Compound; Space group; Functional; Main component Vzz of the EFG tensor at Ag [×10²¹ V/m²]; EFG asymmetry (Ag)
Nb₃AgO₈; #8; DFT (r2SCAN); -12.0; 0.39